In2GaAlSb4 [I-42m] was studied in LDA, where its volume of the unit cell equals 497.9 Å³ and its number of atoms in the cell equals 16.

La₂CCl₂ [P-3m1] was studied in PBE, where its volume of the unit cell (Z = 1) equals 145.2 Å³ and its volume per atom equals 29.04 Å³.

Within LDA, Te₂As₂Se [C2/m] is found to have a volume of the unit cell of 254.9 Å³ and a number of atoms in the cell of 10.

Within mBEEF, Cd₈Al [I4/mmm] is found to have a volume of the unit cell of 382.3 Å³, a number of formula units Z of 2 and a volume per atom of 21.24 Å³.

Within r²SCAN, BeZnPbSiAs₄ [I-4] is found to have a volume of the unit cell of 360.6 Å³ and a number of atoms in the cell of 16.

MgAl₂O₄ spinel [Fd-3m] was studied in r²SCAN+U, where its volume of the unit cell equals 528.6 Å³ and its number of formula units Z equals 8.

Y7Cu16TaO32 [P2] was studied in r²SCAN+U, where its volume of the unit cell equals 600.3 Å³ and its number of formula units Z equals 1.

Within PBEsol+D3(BJ), LiHg₂GaTe₄ [I-42m] is found to have a volume of the unit cell (Z = 2) of 495.4 Å³.